compound & symmetry & case & functional & remark & result \\
\hline
RhTiTe4 & C2/m & - & r²SCAN+rVV10 & - & area-normalized exfoliation energy 22.0 meV/Å²; exfoliation energy E$_{exf}$ 86 meV/atom; Fermi-level DOS of the isolated layer 0.39 per eV per atom; monolayer work function 4.93 eV; monolayer thickness excluding van der Waals radii 3.47 angstrom \\
Rh4Pt3Sn & C2/m & - & DFT (r2SCAN) & - & resistivity–mean free path product along the worst axis 10.2 ×10⁻¹⁶ Ω m² \\
Co2TbSi2 & No. 139 & - & DFT (r2SCAN) & - & avg. Bader vol. (Tb) 15.5 Å3; avg. Bader vol. (Co) 13.6 Å3; avg. Bader vol. (Si) 14.8 Å3 \\
RaVS3 & Cmc21 & - & DFT (r2SCAN) & - & EFG V$_{zz}$ (Ra) 9.04 ×10²¹ V/m²; quadrupole asymmetry parameter for radium 0.93; EFG V$_{zz}$ (V) 9.04 ×10²¹ V/m²; quadrupole asymmetry parameter for vanadium 0.07; V quadrupolar coupling constant C$_Q$ (absolute value) 11.4 MHz; highest V NQR frequency 2.44 MHz \\
Hf$_2$Ti$_4$TaNb$_2$ & P$\bar{1}$ & - & DFT (r2SCAN) & - & bulk modulus B 130 GPa \\
Rb2AgAuTe2 & P-6m2 & - & DFT-PBEsol & - & Voigt–Reuss–Hill shear modulus 15.53 GPa; Young's modulus (Voigt–Reuss–Hill average) 39.60 GPa; C$_{11}$ 78.83 GPa; C$_{12}$ 40.99 GPa; C$_{13}$ 10.70 GPa; C$_{33}$ 29.00 GPa \\
Rb$_3$O$_4$F & I4/mmm & - & hybrid DFT (HSE06) & - & density of states N(E) averaged over approximately E$_F$ ± 0.2 eV 1.063 states/eV per atom; Voigt–Reuss–Hill shear modulus 10.03 GPa; Young's modulus (Voigt–Reuss–Hill average) 26.08 GPa; C$_{11}$ 38.32 GPa; C$_{12}$ 22.38 GPa; C$_{13}$ 7.42 GPa \\
LaBe$_{13}$ & Fm$\bar{3}$c & - & DFT (r2SCAN) & - & ε$_2$ at 3 eV excluding the intraband (Drude) term 14; ε$_2$ at 5 eV excluding the intraband (Drude) term 8.7 \\
MgHg$_2$Cd$_2$Te$_5$ & I$\bar{4}$m2 & - & hybrid DFT (HSE06) & - & calculated direct band gap 1.05 eV; calculated band-gap energy (incl. SOC) 0.76 eV \\
YAgW$_2$O$_8$ & P2/c & at T = 300 K & DFT (r2SCAN) & - & cutoff frequency for 50% of the phonon heat transport 85 cm-1; cutoff frequency for 90% of the phonon heat transport 674 cm-1 \\
Cs$_2$CdV$_2$O$_6$Cl$_2$ & Cm & - & DFT (r2SCAN) & signs depend on the cell's orientation & piezoelectric matrix element e$_{11}$ (stress-charge form) 0.30 C m⁻²; piezoelectric matrix element e$_{12}$ (stress-charge form) -0.37 C m⁻²; piezoelectric matrix element e$_{13}$ (stress-charge form) -0.11 C m⁻²; piezoelectric matrix element e$_{15}$ (stress-charge form) -0.14 C m⁻²; piezoelectric matrix element e$_{24}$ (stress-charge form) 0.10 C m⁻²; piezoelectric matrix element e$_{26}$ (stress-charge form) 0.02 C m⁻² \\
Ti2NbSi2 & P4/mbm & - & MS-PBEl & - & volume per atom 15 A^3/atom \\
C$_{14}$H$_8$ClCuN$_4$ & P2/c & - & hybrid DFT (HSE06) & - & calculated direct band gap 1.82 eV; calculated band-gap energy (incl. SOC) 1.45 eV \\
La$_2$S$_6$O$_{21}$ & P$\bar{1}$ & - & DFT (r2SCAN) & - & band gap pressure coefficient 154 meV/GPa; calculated band-gap deformation potential dE_g/d ln V -5.43 eV; calculated hydrostatic deformation potential of the lowest direct gap (dE/d ln V) -5.43 eV; bulk modulus (K) 35.3 GPa \\
Ge$_{31}$As$_9$Se$_{60}$ glass & - & - & a learned potential & - & ρ 4.189 g cm⁻³; atomic density 32.918 atoms/nm³; ⟨r⟩ 2.719 \\
MgZr3N & P3m1 & (10-13) surface & DFT (r2SCAN) & - & surface energy γ 1.5 J/m^2 \\
TiFeAl$_5$ & P4/mmm & - & DFT (r2SCAN) & - & bulk modulus B 111 GPa \\
Fr$_3$Co$_2$F$_7$ & I4/mmm & - & r²SCAN+U & - & magnetization M 0.0 μB/atom \\
RuCuO$_4$ & P2$_1$/c & - & SevenNet-0 (machine-learned potential) & - & enthalpy of formation -0.7 eV/atom \\
ZrCuAu & P$\bar{6}$m2 & - & DFT (r2SCAN) & - & bulk modulus B 142 GPa \\
ZnHgTe$_2$ & P3m1 & - & hybrid DFT (HSE06) & - & calculated smallest valence-to-conduction band gap at the same k-point 0.691 eV \\
W5Ga & P4/nmm & no spin & DFT (r2SCAN) & - & mass density 17.46 g cm⁻³; E$_{coh}$ 7.06 eV/atom; density of states at the Fermi energy 0.439 per eV per atom \\
Na$_2$BaTiSe$_4$ & I$\bar{4}$2m & - & r²SCAN+rVV10 & - & hole effective mass in the ab plane 1.0 m_e; hole mass parallel to the c-axis 1.1 m_e \\
I41/amd Sn(101) on P6/mmm AlB2(10-11), fit 4 & - & - & r²SCAN+rVV10 & - & W$_{sep}$ 1.37 J/m^2; shortest interatomic distance across the interface 2.41 angstrom; interfacial contact potential 0.00244 eV \\